Cu2KCl4F in P21/c by r2SCAN+rVV10 → total spin moment 0.00 μB per formula unit